Calculated properties

With r2SCAN+rVV10, we obtain for TiW₂Se₂S₄ [P3m1, no. 156] a V/N of 20 Å³/atom. Calculations on Pd4Ni [I4/mmm] (+1% uniaxial strain along [110]) with MACE-MPA-0 (machine-learned potential) (remark: without LO-TO splitting) yield an ω_max(Γ) of 220 cm⁻¹. Calculations on the lanthanum nickel rhodium antimonide LaNiRhSb₂ [P4/nmm, no. 129] with r2SCAN meta-GGA yield a zz component of the La electric-field-gradient tensor in its principal axis system of -0.47 ×10²¹ V/m², a ηQ(La) of 0.00, a magnitude of CQ(La) of 2.36 MHz, a max. NQR freq. (La) of 0.506 MHz, a zz component of the Rh electric-field-gradient tensor in its principal axis system of -6.00 ×10²¹ V/m² and a ηQ(Rh) of 0.00. Calculations on intermetallic Ag₃ZnAl₃ [R3m, no. 160] with r2SCAN meta-GGA yield an unscreened intraband plasma energy of 6.63 eV, a smallest principal value of unscreened ħω_p of 6.44 eV, a lowest plasmon energy ħω_pl of 12.83 eV, a quasi-static Q_LSPR (−ε1/ε2) at 633 nm of 0.58, a solar absorptance of an opaque sample of 28 % and a T_vis of a 10 nm film of 13 %. Calculations on intermetallic CuZn₆Ga₂ [Immm, no. 71] with r2SCAN meta-GGA yield a worst-axis ρ0λ of 10.3 ×10⁻¹⁶ Ω m². Calculations on intermetallic Mg₃TiIr₂ [Fd3̄m, no. 227] with r2SCAN meta-GGA yield a N(EF) including spin-orbit coupling of 0.38 per eV per atom and a cohesive energy with SOC of 4.34 eV per atom. With r2SCAN+rVV10, we obtain for Pb2Br3Cl [C2/m] an enthalpy of formation of -1.1 eV per atom. Calculations on Y2Zr24O51 [Pmm2] with r2SCAN meta-GGA yield an energy above the convex hull of 55 meV/atom, a cohesive energy of 7.46 eV per atom and a theoretical density of 5.96 g cm⁻³.